First-principles data

According to r2SCAN, 4H-ZnS (space group P6₃mc, #186) ([11̄00]–[112̄0] shear strain: +6.75%) has a lowest q = 0 optical phonon frequency ν_opt (minus sign if imaginary) of 54.90 1/cm, a one-third of the trace of the high-frequency dielectric tensor of 5.436 and a long-wavelength index of refraction (isotropic average) of 2.331. Experiment gives unstrained ZnS (zincblende, F-43m) an electronic permittivity of 5.14. Experiment gives unstrained ZnS (β, F-43m) a refractive index of 2.4. At the r2SCAN+rVV10 with HSE06 band edges level, cadmium on the magnesium site in tetragonal ordered Mg₀.₂₅Hg₀.₂₅Cd₀.₅Se (space group I4̄2m, #121) (at the chemical potential limit most favorable to the defect) shows a formation energy for E_F in the middle of the band gap of -0.02 eV.